DFT results

When C18H17N3S2 (P21) is calculated with r²SCAN+rVV10 shifted to the HSE06 gap, the zero-frequency electronic refractive index is 1.96, the clamped-ion dielectric permittivity ε(∞) is 3.84, the refractive index at 589 nm is 2.10, the birefringence in the long-wavelength limit is 0.379, the birefringence at 589 nm is 0.587 and the constringence is 6.8.
When TlCaGaO4 (Cmcm) is calculated with r²SCAN shifted to the HSE06 gap, the zero-frequency electronic refractive index is 2.03, the clamped-ion dielectric permittivity ε(∞) is 4.11, the refractive index at 589 nm is 2.17, the birefringence in the long-wavelength limit is 0.220, the birefringence at 589 nm is 0.232 and the direct absorption onset at α = 1 μm⁻¹ is 2.34 eV.